DFT results

- InCSO3F3 in No. 2: r2SCAN+rVV10 effective mass of electrons 1.70 m0
- yttrium mononitride in No. 194, holes: HSE06 + SOC Seebeck coefficient (1e+18 cm⁻³ doping, 900 K) 584 uV/K, Seebeck coefficient (1e+19 cm⁻³ doping, 900 K) 388 uV/K, Seebeck coefficient (1e+20 cm⁻³ doping, 900 K) 208 uV/K, Seebeck coefficient (1e+21 cm⁻³ doping, 900 K) 103 uV/K
- cesium neptunate in No. 139: r2SCAN+U net spin moment 0.00 μ_B/atom
- SrNi2Ga5 in No. 71: PET-OMat-S (machine-learned potential) cell volume per atom 17.7 Å^3/atom
- In–As–Se glass (18 at.% In, 20 at.% As and 62 at.% Se): r2SCAN+rVV10 (remark: a learned potential made the glass) density (d) 4.903 g cm⁻³, elastic modulus 22.008 GPa, ⟨CN⟩ 3.077, mean bond length ⟨d⟩ 2.592 Å, formation energy -0.267 eV per atom
- fcc Au(100) on top of monoclinic AlGa3N4(010) [wurtzite (11-20)]: r2SCAN+rVV10 with HSE06 band edges (remark: this method failed a lab check: a barrier's change between two metals on one substrate) n-type Schottky barrier height 1.82 eV, p-type Schottky barrier height 1.92 eV
- hexagonal Hf2S(0001)/monoclinic ZnSiO3(010): r2SCAN+rVV10 closest atomic contact across the interface 2.10 Å, potential step due to the interface dipole 0.63 eV
- Ni2Si(P2O7)2 in No. 15, at 600 K: r2SCAN+U κ_ph 1.9 W m-1 K-1, monoisotopic lattice thermal conductivity 1.9 W m-1 K-1, κ_L at 100 nm grain size 1.8 W m-1 K-1, lattice thermal diffusivity 0.66 mm²/s, isochoric heat capacity Cv 2.97 MJ/(m³ K), heat-capacity-weighted anharmonic linewidth-to-frequency ratio in percent 4.3
- NaCuSi3S7 in No. 144: HSE06 hybrid DFT theoretical E_gap 1.90 eV
- BaNiIn6 in P4/mmm: r2SCAN meta-GGA Bader partial charge averaged over Ba sites 1.20 e, Bader partial charge averaged over Ni sites -0.52 e, Bader partial charge averaged over In sites -0.11 e
- Rb3Br2Cl in No. 164: r2SCAN+rVV10 net spin moment 0.00 μ_B/atom
- CsRb3K2As2 in P3m1, +2% uniaxial strain along [0001], other dimensions held: r2SCAN meta-GGA (remark: without LO-TO splitting) highest optical phonon frequency at Γ 127 cm-1
- KScSiSe4 in No. 11: r2SCAN+rVV10 shifted to the HSE06 gap theoretical energy difference ΔE (absorption onset minus band gap) 0.32 eV, absorption threshold for vertical transitions at α = 10 μm⁻¹ 3.38 eV, linear absorption coefficient (direct transitions, 589 nm) 0.00 per μm, limiting efficiency of a 0.5-micrometre-thick solar cell based on the direct absorption spectrum 9.8 %
- SrFe2(SeO3)4 in No. 10, at 300 K: r2SCAN+U κ_ph 3.4 W m-1 K-1, monoisotopic lattice thermal conductivity 3.4 W m-1 K-1, κ_L at 100 nm grain size 2.5 W m-1 K-1, lattice thermal diffusivity 1.6 mm²/s, isochoric heat capacity Cv 2.19 MJ/(m³ K), heat-capacity-weighted anharmonic linewidth-to-frequency ratio in percent 2.4
- Ca2YSbO6 in No. 7: r2SCAN meta-GGA vibrational contribution to the free energy at 50 K 63 meV/atom, vibrational contribution to the free energy at 100 K 61 meV/atom, vibrational contribution to the free energy at 200 K 52 meV/atom, vibrational contribution to the free energy at 298 K 35 meV/atom, vibrational contribution to the free energy at 600 K -53 meV/atom, vibrational contribution to the free energy at 1000 K -227 meV/atom
- ZB gallium(III) arsenide, Li–Zn complex (Li_i–Zn_Ga): HSE06 hybrid DFT binding energy E_b (positive if bound) for p-type limit, E_F = E_v 0.37 eV, binding energy E_b (positive if bound) for E_F = E_v + E_g/2 0.37 eV, binding energy E_b (positive if bound) for n-type limit, E_F = E_c 0.37 eV, binding energy E_b (positive if bound) for neutral defects 1.71 eV
- AgRhGeS4 in No. 74, holes: r2SCAN + SOC (remark: The undoped crystal's own electrons and holes change the coefficient by 10 μV/K or more up to 10¹⁹ per cm³ at 900 K, and the second set's often at heavier doping and lower temperature too. Those values hang on the gap, and on giving electrons and holes the same relaxation time. r2SCAN usually makes a gap too narrow. HSE06 gives these bands a gap of 1.52 eV) maximum S²σ/τ at 300 K 13 ×10¹⁰ W/(m K² s), maximum S²σ/τ at 600 K 37 ×10¹⁰ W/(m K² s), maximum S²σ/τ at 900 K 52 ×10¹⁰ W/(m K² s)
- chalcopyrite MgGeAs2(100)/zircon-type NbBO4(100): r2SCAN+rVV10 work per unit area to separate the interface into two free surfaces 1.05 J/m², closest atomic contact across the interface 1.96 Å, potential step due to the interface dipole -0.39 eV
- SrCu5Si2 in No. 71: r2SCAN meta-GGA mean Bader basin volume V_Bader of Sr 17.6 Å³, mean Bader basin volume V_Bader of Cu 14.9 Å³, mean Bader basin volume V_Bader of Si 16.3 Å³
- bixbyite indium(III) oxide, interstitial Ga diffusion, q = +3: HSE06 hybrid DFT E_mig for 3D diffusion 1.16 eV
- Mg14NbGa in No. 38: r2SCAN meta-GGA electron population outside the atomic regions per formula unit 1.12
- BaLa2MnS5 in I4/mcm, at 300 K: r2SCAN meta-GGA median free path ℓ of the phonons that carry heat 15 nm, median group velocity v_g of the heat carriers 2.3 km s⁻¹, median relaxation time of heat-carrying phonons 6.3 ps
- SrGaB2S3O3 in No. 1: r2SCAN meta-GGA average DOS within approximately ±0.4 eV of the Fermi level 0.180 states/eV per atom, highest Γ-point phonon frequency of the simulation cell 1366 cm-1
- Al4TeS3 in Cm: TASK (remark: doubtful) direction-averaged hole mass m_h (harmonic mean) 0.481 m0